Calculated properties

When monoclinic Ge$_2$Sc$_2$Te$_5$ (Cm) is calculated with DFT-PBE, the unit cell volume is 531.0 Å³, the number of formula units Z is 2 and the volume per atom is 29.50 Å³.
We ran DFT-HSE06 on CuZn2InS4 (P-4m2) and found that its unit cell volume (Z = 1) is 169.3 Å³.
When rhombohedral carbon (R$\bar{3}$) is calculated with DFT-PBEsol, the volume of the conventional unit cell (hexagonal axes) is 133.0 Å³ and the number of atoms in the cell is 24.
When rhombohedral FeRhO$_3$ (R3c) is calculated with DFT-r2SCAN, the cell volume (hexagonal axes, 30 atoms) is 309.6 Å³.
When rhombohedral MgCd$_2$Sn$_2$Se$_5$ (R3m) is calculated with PET-OMat-S (machine-learned potential), the volume of the unit cell (hexagonal axes) is 744.4 Å³ and the number of formula units Z is 3.
We ran CHGNet 0.3.0 (machine-learned potential) on tetragonal HfZrSe$_4$ (P4/mmm) and found that its unit-cell volume is 141.9 Å³, its number of formula units Z is 1 and its volume per atom is 23.64 Å³.
We ran MACE-MPA-0 (machine-learned potential) on tetragonal Ca$_2$ZnSnN (P4/mmm) and found that its conventional cell volume is 105.0 Å³ and its number of formula units Z is 1.
When In2AlAs2Sb (C2/m) is calculated with DFT-PBEsol, the unit cell volume (Z = 2) is 271.3 Å³ and the volume per atom is 22.61 Å³.
We ran DFT (LDA) on tetragonal MgAg$_2$Se$_4$ (I4$_1$/a) and found that its unit cell volume is 598.0 Å³ and its number of atoms in the cell is 28.
When rhombohedral Cd$_4$Zn$_3$Te$_7$ (R3m) is calculated with DFT-PBEsol, the unit cell volume (hexagonal axes) is 1320 Å³, the number of formula units Z is 3 and the volume per atom is 31.43 Å³.
When monoclinic Cs$_2$HgSnS$_4$ (C2) is calculated with DFT-PBEsol, the volume of the unit cell is 504.6 Å³ and the number of atoms in the cell is 16.
When tetragonal La$_2$BiTe$_3$ (P$\bar{4}$m2) is calculated with r2SCAN+rVV10, the unit-cell volume is 193.4 Å³, the number of atoms in the cell is 6 and the volume per atom is 32.23 Å³.
We ran DFT-r2SCAN on tetragonal Sr$_2$Sc$_2$Si$_2$O (I4/mmm) and found that its unit cell volume (Z = 2) is 315.1 Å³.
When LaPtI (P-3m1) is calculated with vdW-DF-cx, the cell volume V (6 atoms) is 193.0 Å³.
When monoclinic Au$_8$Ga$_2$Sb (C2/m) is calculated with MACE-MPA-0 (machine-learned potential), the conventional cell volume (Z = 2) is 413.1 Å³.
When monoclinic In$_4$AsP$_3$ (Cc) is calculated with GFN1-xTB (tight binding), the unit cell volume (32 atoms) is 862.1 Å³.
When tetragonal AgAl$_4$Si (P4/mmm) is calculated with DFT-PBEsol, the conventional cell volume is 108.8 Å³, the number of formula units Z is 1 and the volume per atom is 18.14 Å³.
When Au2Ag3NiIn2 (Amm2) is calculated with DFT-r2SCAN, the unit-cell volume is 277.4 Å³, the number of atoms in the cell is 16 and the volume per atom is 17.34 Å³.
When NaPbF3 (R3c) is calculated with DFT-r2SCAN, the unit-cell volume (hexagonal axes, Z = 6) is 474.0 Å³ and the volume per atom is 15.80 Å³.
When hexagonal close-packed lutecium is calculated with DFT-PBE, the cell volume V (2 atoms) is 58.12 Å³.
When hexagonal Au$_3$Sn (P$\bar{6}$m2) is calculated with AM05, the volume of the conventional unit cell (Z = 1) is 76.14 Å³ and the volume per atom is 19.04 Å³.
We ran DFT-r2SCAN on Cd2PdNpO6 (C2/m) and found that its unit cell volume is 277.0 Å³ and its number of atoms in the cell is 20.
We ran HISS on monoclinic TaWC (Cm) and found that its unit cell volume is 230.7 Å³, its number of formula units Z is 6 and its volume per atom is 12.81 Å³.
We ran DFT-r2SCAN on Co2Al2Si (P-4c2) and found that its cell volume is 247.6 Å³, its number of formula units Z is 4 and its volume per atom is 12.38 Å³.
When orthorhombic dirubidium chromium tetrachloride (Cmce) is calculated with r2SCAN+U, the volume of the conventional unit cell is 828.8 Å³ and the number of atoms in the cell is 28.
When orthorhombic Ga$_4$NP$_2$As (Amm2) is calculated with DFT-PBEsol, the cell volume V is 293.4 Å³, the number of formula units Z is 2 and the volume per atom is 18.34 Å³.
We ran EAM (force field) on Ni2Cu3Au3 (P2/m) and found that its cell volume (8 atoms) is 110.2 Å³.
When tetragonal Ag$_2$InN$_2$I (I$\bar{4}$m2) is calculated with DFT-PBEsol, the cell volume (12 atoms) is 206.8 Å³.
We ran MACE-MPA-0 (machine-learned potential) on rhombohedral Sc$_2$AsS (R$\bar{3}$m) and found that its unit-cell volume (hexagonal axes) is 230.1 Å³ and its number of atoms in the cell is 12.
We ran DFT-r2SCAN on tetragonal BaPdF$_4$ (I4/mcm) and found that its unit cell volume is 415.7 Å³ and its number of formula units Z is 4.
We ran SevenNet-0 (machine-learned potential) on rhombohedral Al$_4$BP$_5$ (R3m) and found that its cell volume (hexagonal axes) is 568.0 Å³ and its number of formula units Z is 3.
We ran DFT-HSE06 on LiLu(NO3)3Cl (P1) and found that its unit cell volume (Z = 1) is 247.0 Å³.